{"formula": "Sr₃Ca₃Ru₄O₁₄", "sg": "P1, #1", "xc": "HSE", "calculated electronic band gap [eV]": 0.94}
{"formula": "CdP₂ (cadmium diphosphide)", "sg": "I4₁22, #98", "xc": "r²SCAN", "electric field gradient Vzz at Cd [×10²¹ V/m²]": 10.6, "Cd-site field-gradient asymmetry parameter": 0.29, "electric field gradient Vzz at P [×10²¹ V/m²]": 6.57, "P-site field-gradient asymmetry parameter": 0.69}
{"formula": "AgZn2AlSe2S2", "sg": "Fmm2", "xc": "r²SCAN+D3(BJ)", "mh* (harmonic average over directions) [m_0]": 0.913, "highest Γ-point phonon frequency of the simulation cell [cm⁻¹]": 427.6, "mixing enthalpy with respect to I4̄2m AgZn₂AlSe₄ and I4̄2m AgZn₂AlS₄ [meV atom⁻¹]": 7.181}
{"formula": "Cu₃PSe₂S₂(010) slab", "sg": "Pmn2₁, #31", "case": "top layer Cu₂S₂, then CuPSe, from the bulk band edges", "xc": "HSE", "surface ionization potential (IP) [eV]": 5.43}
{"formula": "Sr₃SnGe₃", "sg": "Cmcm, #63", "xc": "r²SCAN", "colour parameter L*": 75, "CIELAB red-green coordinate a*": -1, "CIELAB yellow-blue coordinate b*": -1, "colour coordinate C* (CIELAB)": 2}
{"formula": "PbIn₂UBr₈", "sg": "P1̄, #2", "xc": "HSE", "calculated electronic band gap [eV]": 2.06}
{"formula": "Rh₃IrAl₄", "sg": "Pmmm, #47", "xc": "r²SCAN", "Re εr at 633 nm wavelength": 1.4, "ε″(633 nm)": 14}
{"formula": "Ba₃Sn₂O₇", "sg": "Cmmm, #65", "case": "free carriers (electrons)", "xc": "HSE06 with spin–orbit coupling", "300 K Seebeck coefficient when doped to 1e+18 carriers per cubic centimeter [uV/K]": -351, "300 K Seebeck coefficient when doped to 1e+19 carriers per cubic centimeter [uV/K]": -166, "300 K Seebeck coefficient when doped to 1e+20 carriers per cubic centimeter [uV/K]": -47}